DFT results

Q: What does r²SCAN give for Mg15Ti2O14NF4 [P2/m]?
A: The minimum principal-axis plasma energy ħω_p,min is 0.00 eV, the intermediate-to-maximum principal plasma frequency ratio is 1, the solar absorptance of a flat surface is 79 %, the plasmonic quality factor −ε_1/ε_2 at 555 nm is 0.00 and the reflectivity at 555 nm is 8 %.

Task: estimate the r²SCAN result for YAlO3 [Pnma].
Answer: conduction-band effective mass 2.00 m₀

Q: What does r²SCAN give for Y2Zr2Rh [I4/mmm] (remark: the magnetic order is undecided)?
A: The max. atomic moment is 0.24 μ_B, the μ_0M is 0.13 T, the abs(P(E_F)) is 28 % and the lowest energy among non-FM spin configurations, referenced to FM is 3 meV per magnetic atom.

Task: estimate the r²SCAN result for an isolated Al solute atom in SrAg4Sb2 [R-3m] (remark: it replaces Ag).
Answer: E_sol at the solubility limit 1.08 eV and volume change of the host lattice -1.8 Å³ per solute atom

Q: What does HSEsol give for MgPd2Ag3 [P6/mmm]?
A: The elastic modulus C33 is 209.2 GPa, the elastic modulus C44 is 38.40 GPa, the isotropic Poisson ratio (VRH) is 0.340, the polycrystalline longitudinal sound velocity is 4.278 km/s, the polycrystalline shear wave velocity is 2.108 km/s and the Debye temperature derived from elastic moduli is 267.8 K.

Task: estimate the r²SCAN result for a-La0.8Sr0.2O1.4 in contact with GaN (remark: a learned potential made the glass).
Answer: dielectric film density 5.525 g/cm3 and electronic contribution to the insulator's dielectric constant 3.875

Task: estimate the r²SCAN result for TlAc3O6 [Cmc21].
Answer: cell volume per atom 18.4 Å³ per atom

Task: estimate the r²SCAN result for Cu2GeMoO6 [Ima2].
Answer: computed E_g 1.59 eV

Task: estimate the PBEsol result for MgV2Ga4 [I4/mmm].
Answer: DOS within ~0.2 eV of E_F 0.522 states/eV per atom, polycrystalline shear modulus in the Voigt-Reuss-Hill approximation 53.43 GPa, Young's modulus E in the Hill approximation 139.4 GPa, elastic modulus C11 154.3 GPa, elastic modulus C12 129.8 GPa and elastic modulus C13 69.54 GPa

Q: What does r2SCAN + spin-orbit coupling give for AuTe2Cl [Cmcm] (remark: The undoped crystal's own electrons and holes change the coefficient by 10 μV/K or more up to 10²⁰ per cm³ at 300 K, up to 10²⁰ at 600 K and up to 10²⁰ at 900 K, and the second set's often at heavier doping and lower temperature too. Those values, of which some even have their sign reversed, hang on the overlap, and on giving electrons and holes the same relaxation time. r2SCAN can close a real gap. HSE06 gives these bands no gap)?
A: The S (undoped, τ ∝ 1/DOS, 300 K) is 51 μV K⁻¹, the S (undoped, τ ∝ 1/DOS, 600 K) is 69 μV K⁻¹ and the S (undoped, τ ∝ 1/DOS, 900 K) is 65 μV K⁻¹.

Q: What does r²SCAN give for Zr2Rh3Pd3 [Pmmm]?
A: The mean Bader atomic volume of zirconium is 12.1 Å³, the mean Bader atomic volume of rhodium is 16.9 Å³ and the mean Bader atomic volume of palladium is 16.6 Å³.

Q: What does r²SCAN give for the Y2Au/InGaP2(001) metal-semiconductor junction?
A: The γ_int is -1.71 J/m2.

Task: estimate the r²SCAN result for NbV2Sn [Ama2].
Answer: density 7.79 g/cm3

Task: estimate the LMBJ result for In2Ga4AsP3Sb2 [C2].
Answer: conduction-band effective mass 0.09 m₀

Task: estimate the r²SCAN result for La3As2S [Immm].
Answer: density 5.84 g/cm3, formation energy with respect to competing phases -4 meV/atom, atomization energy per atom 5.48 eV/atom and density of states at the Fermi level 0.31 per eV per atom

Task: estimate the r²SCAN result for SrCaSn2O6 [Pmn21].
Answer: stiffness coefficient c11 281 GPa, stiffness coefficient c12 100 GPa, stiffness coefficient c13 106 GPa, stiffness coefficient c22 280 GPa, stiffness coefficient c23 115 GPa and stiffness coefficient c33 267 GPa